Computed values

At the r²SCAN level, tetragonal Ba2IBrF2 [P4mm] shows a density of 5.21 g/cc, an energy relative to competing phases of 10 meV per atom and an energy of cohesion of 4.71 eV per atom. At the r²SCAN level, monoclinic AgC2O2 [C2/m] shows a density of 4.35 g/cc, an energy relative to competing phases of 427 meV per atom and an energy of cohesion of 5.15 eV per atom. According to r²SCAN, cubic Mg3Ru [Pm-3m] has a density of 4.08 g/cc, an energy of cohesion of 2.81 eV per atom and a DOS at EF of 0.55 per eV per atom. At the r²SCAN level, rhombohedral Li2Ni3CuGe2 [R3m] shows a density of 7.28 g/cc, an energy of cohesion of 3.87 eV per atom and a DOS at EF of 0.40 per eV per atom. At the r²SCAN+rVV10 level, orthorhombic Ra2Ba3Br10 [Amm2] shows a density of 5.34 g/cc, an energy relative to competing phases of 16 meV per atom and an energy of cohesion of 4.18 eV per atom. At the r²SCAN level, tetragonal Ni5PdSbTe2 [I4mm] shows a density of 8.87 g/cc, an energy of cohesion of 4.01 eV per atom and a DOS at EF of 0.50 per eV per atom. At the r²SCAN+D4 level, triclinic GeAsH3Br4 [P1] shows a density of 3.46 g/cc. According to r²SCAN, trigonal MgZr2S3 [P-3m1] has a density of 4.62 g/cc, an energy relative to competing phases of 183 meV per atom, an energy of cohesion of 5.27 eV per atom and a DOS at EF of 0.23 per eV per atom. According to GGA-PBEsol, trigonal V4CoGe3 [P-31m] has a density of 7.53 g/cc and a DOS at EF of 0.75 per eV per atom. According to r²SCAN, zeta-Nb2O5 has a density of 5.22 g/cc, an energy relative to competing phases of -75 meV per atom and an energy of cohesion of 6.76 eV per atom. Experiment gives it a density of 5.29 g/cm³ (B, X-ray). Experiment gives Nb2O5 (phase not stated) a cohesive energy of 6.79 eV per atom. At the r²SCAN+rVV10 level, rhombohedral Rb2NdScSe4 [R-3m] shows a density of 4.68 g/cc. At the r²SCAN level, hexagonal Hf4In3 [P6/mmm] shows a density of 11.67 g/cc, an energy of cohesion of 4.88 eV per atom and a DOS at EF of 0.282 per eV per atom. At the r²SCAN+U+rVV10 level, monoclinic Ca2Fe2O5 [C2] shows a density of 3.78 g/cc and an energy relative to competing phases of 116 meV per atom. When Ca2Fe2O5 (Pnma) is measured, the density is 4.01 g/cm³. According to r²SCAN, monoclinic Na5Fe3O8 [C2/m] has a density of 4.04 g/cc, an energy relative to competing phases of 58 meV per atom and an energy of cohesion of 4.28 eV per atom. At the r²SCAN level, orthorhombic LiMnP [Pnma] shows a density of 3.37 g/cc, an energy relative to competing phases of 14 meV per atom and an energy of cohesion of 3.48 eV per atom. In the lab, LiMnP (LiMnP type, P4/nmm) shows a density of 3.05 g/cm³ (measured density). According to r²SCAN, rhombohedral CaZn(CO3)2 [R32] has a density of 3.43 g/cc, an energy relative to competing phases of 41 meV per atom and an energy of cohesion of 5.55 eV per atom. Experiment gives CaZn(CO3)2 (minrecordite, dolomite type, R-3) a density of 3.45 g/cm³ (specific gravity). According to r²SCAN+rVV10, tetragonal BiPtI [P4_2/mmc] has a density of 9.52 g/cc, an energy relative to competing phases of 61 meV per atom, an energy of cohesion of 3.66 eV per atom and a DOS at EF of 0.42 per eV per atom. At the GGA-PBE level, monoclinic In2Ag5AuO4 [Pm] shows a density of 7.103 g/cc, a nearest-neighbor distance averaged over all atoms of 2.112 Å, an a of 4.834 Å, a b-axis length of 7.820 Å, a unit-cell edge length c of 6.370 Å and a conventional-cell β of 90.29 °. At the r²SCAN level, Li2GeSiO4 [Cm] shows a density of 2.49 g/cc, an energy relative to competing phases of 132 meV per atom and an energy of cohesion of 5.15 eV per atom. At the r²SCAN+rVV10 level, Ca3La2Sb4 [P-3m1] shows a density of 4.44 g/cc and an energy of cohesion of 4.10 eV per atom. According to r²SCAN, tetragonal Co2Si3 [P-4c2] has a density of 5.63 g/cc, an energy relative to competing phases of 264 meV per atom, an energy of cohesion of 4.86 eV per atom and a DOS at EF of 0.50 per eV per atom. According to r²SCAN, tetragonal PaNi2B2C [I4/mmm] has a density of 9.77 g/cc, an energy relative to competing phases of 0 meV per atom, an energy of cohesion of 6.47 eV per atom and a DOS at EF of 0.63 per eV per atom. According to GGA-PBEsol, NiAs-type TiAs [P6_3/mmc] has a density of 5.956 g/cc, a nearest-neighbor distance averaged over all atoms of 2.578 Å, an a of 3.606 Å, a unit-cell edge length c of 6.080 Å and an average distance from the Ti site to its 8 nearest neighbors of 2.693 Å. In the lab, it shows a = 3.64, c = 6.15 Å (β, NiAs type). At the r²SCAN+D4 level, H2SO4 [C2/c] shows a density of 2.20 g/cc and an energy relative to competing phases of -32 meV per atom. According to r²SCAN, hexagonal Na2Pt9Tl8 [P6/mmm] has a density of 14.46 g/cc, an energy of cohesion of 3.85 eV per atom and a DOS at EF of 0.24 per eV per atom. At the r²SCAN+rVV10 level, SiSeS [I212121] shows a density of 3.25 g/cc, an energy relative to competing phases of 13 meV per atom and an energy of cohesion of 4.15 eV per atom. Experiment gives SiSeS (phase not stated) a density of 2.63 g/cm³ (orthorhombic, shock-synthesised). According to r²SCAN+rVV10, Rb2AtI6Br [P1] has a density of 4.59 g/cc and an energy relative to competing phases of 46 meV per atom. At the GGA-PBEsol level, orthorhombic CsPaF6 [Cmme] shows a density of 5.08 g/cc. At the r²SCAN level, Tl2Te3 [Pnma] shows a density of 7.22 g/cc, an energy relative to competing phases of 33 meV per atom and an energy of cohesion of 2.40 eV per atom. Measurements on Tl2Te3 (monoclinic, Cc) find a density of 7.988 g/cm³ (X-ray density, X-ray diffraction). According to r²SCAN+rVV10, SbIF8 [P-1] has a density of 4.39 g/cc, an energy relative to competing phases of 31 meV per atom and an energy of cohesion of 3.21 eV per atom. At the r²SCAN level, tetragonal V5C2N3 [I4/mmm] (spin-paired calculation) shows a density of 6.09 g/cc, an energy of cohesion of 6.21 eV per atom and a DOS at EF of 0.61 per eV per atom. According to r²SCAN, TaNbN2 [I-4] has a density of 11.73 g/cc, an energy relative to competing phases of 235 meV per atom, an energy of cohesion of 7.10 eV per atom and a DOS at EF of 0.37 per eV per atom.